| compound | space group | system | method | remark | result |
|---|---|---|---|---|---|
| Zr2Te3 | R-3 | - | r²SCAN | - | mean interband contribution to Im ε between 800 and 2500 nm 18.5; mean absorption cross section per unit volume of a small sphere in water at wavelengths from 700 to 1350 nm 8.5 μm² per μm³; mean absorption cross section per unit volume of a small sphere in water at wavelengths from 400 to 700 nm 15.2 μm² per μm³ |
| Fe2LaB2 | I4/mmm | - | r²SCAN | - | formation energy per atom -0.24 eV per atom |
| ReGe2 | C2/m | - | r²SCAN | - | average interband contribution to Im(ε) in the 800–2500 nm range 17 |
| Eu2SiO3Cl2 | I4/m | - | r²SCAN | - | electron effective mass in the ab plane 0.57 m₀; effective electron mass in the c direction 0.47 m₀ |
| Zn2Au3Pd3 | P-62m | - | r²SCAN | - | formation energy per atom -0.32 eV per atom |
| CdTlFBr2 | P21/m | 2D slab, 2 layers | r²SCAN-L | - | surface ionisation energy 6.59 eV |
| I4/mmm La2O2Te(101) on Fm-3m CaO(100) | - | - | r²SCAN+rVV10 | - | work of separation 0.742 J/m2; shortest interfacial contact distance 2.43 Å; dipole potential step across the interface 0.0225 eV |
| cubic zirconia(111) grown on cubic lanthanum phosphide (100) | - | - | r²SCAN+rVV10 | - | work of separation 0.83 J/m2; shortest interfacial contact distance 2.33 Å; dipole potential step across the interface 0.41 eV |
| InAu3Mg | Cm | - | r²SCAN | - | abs(C_Q) for In 94.9 MHz; highest nuclear quadrupole resonance frequency of indium 15.2 MHz |
| Pt3Rh4Co2 | C2/m | - | r²SCAN | - | magnetic moment per atom 0.84 μB/atom |
| CdHgCs2Br6 | P21/c | - | r²SCAN+rVV10 | - | formation energy per atom -1.32 eV per atom |
| Ti2TaCo3 | P4/mmm | - | r²SCAN | - | B_0 179 GPa |
| orthorhombic ZnSiN2 | Pna21 | - | r²SCAN | without LO-TO splitting | highest Γ-point phonon frequency 946 cm⁻¹ |
| HgMgLi2F6 | R3 | +3% uniaxial strain along [0001] | HSE06+BSE | - | binding energy of the lowest zero-momentum exciton 1.464 eV; spectral position of the lowest-energy bright exciton 3.635 eV; refractive index at 589 nm including excitonic effects 1.633 |
| Ce2PoO2 | I4/mmm | - | r²SCAN | - | principal EFG component V_zz at the Po site -1.39 ×10²¹ V/m²; EFG asymmetry parameter η at the Po site 0.96; principal EFG component V_zz at the O site 0.35 ×10²¹ V/m²; EFG asymmetry parameter η at the O site 0.92; abs(C_Q) for O 0.219 MHz; highest nuclear quadrupole resonance frequency of oxygen 0.059 MHz |
| Ga2InRhSc4 | R-3m | - | r²SCAN | - | Im ε_inter at ħω = 3 eV 16; Im ε_inter at ħω = 5 eV 9.5 |
| IrCrTi2 | P4/mmm | - | r²SCAN | - | Im ε_inter at ħω = 3 eV 24; Im ε_inter at ħω = 5 eV 15 |
| Ga2TeS2 | Cc | Te on Ga's site, site 4a at 0 0.07 0, in the growth that favours it most | r²SCAN+rVV10 with HSE06 band edges | - | ΔE_f(q = -3) with the Fermi energy at the VBM 8.08 eV |
| MnSrF4(112) | I41/a | F termination above 2 F, from the bulk band edges | HSE06 | - | surface ionisation energy 7.08 eV |
| Nb2Sr7O12 | R32 | - | r²SCAN | - | magnetic moment per atom 0.00 μB/atom |
| Rb3Ca2RhO6 | C2/m | - | r²SCAN | - | magnetic moment per atom 0.17 μB/atom |
| FeScC2 | P63/mmc | temperature: 300 | PET-OMat, anharmonic (SCPH), on a structure that the potential relaxed and DFT didn't | - | lowest static mode wavenumber in the superlattice at 300 K from SCPH using a machine-learned force field -151 cm⁻¹; lowest static phonon frequency among unit-cell-doubling modes at 300 K from SCPH using a machine-learning interatomic potential 89 cm⁻¹; anharmonicity measure σ including zero-point motion at 300 K from SCPH with a machine-learned potential 0.28; lowest temperature of dynamical stability from SCPH with an MLIP 1300 K; anharmonicity score at 300 K for classical nuclei from SCPH with an ML potential 0.27 |
| PtPd2Zr | P4/mmm | - | r²SCAN | - | total DOS at the Fermi energy calculated with SOC 0.18 per eV per atom |
| Al4In3P4As3 | R3m | at 2 GPa | PET-OMat-S (machine-learned potential) | - | frequency of the lowest Γ-point optical mode (negative values denote imaginary frequencies) 31.76 cm⁻¹ |